crystal  space group  method  result
CuCoF5  Immm  r²SCAN+U shifted to the HSE06 gap  refractive index at long wavelengths 1.79; electronic permittivity 3.20; refractive index at 589 nm 1.93; birefringence at long wavelengths 0.526; birefringence at 589 nm 0.761; onset of direct absorption at 1 per μm 3.17 eV
C14H11NO4S  P-1  r²SCAN+rVV10 shifted to the HSE06 gap  refractive index at long wavelengths 1.77; electronic permittivity 3.12; refractive index at 589 nm 1.81; birefringence at long wavelengths 0.226; birefringence at 589 nm 0.258; Abbe number 22
WOBr4  I4/m  r²SCAN shifted to the HSE06 gap with spin–orbit coupling  refractive index at long wavelengths 2.84; electronic permittivity 8.08; refractive index at 589 nm 3.86; birefringence at long wavelengths 0.281; birefringence at 589 nm 0.693; onset of direct absorption at 1 per μm 1.48 eV
Ba2Ag8Se7  Pmn21  r²SCAN shifted to the HSE06 gap  refractive index at long wavelengths 2.86; electronic permittivity 8.20; refractive index at 589 nm 3.59; birefringence at long wavelengths 0.281; birefringence at 589 nm 0.576; onset of direct absorption at 1 per μm 1.62 eV